Simulation summary

1. Zr₂HfS₂Se₄ (P3m1, no. 156): rev-vdW-DF2 minimum optical phonon frequency ω_min at the Γ point (imaginary modes negative) 21.25 1/cm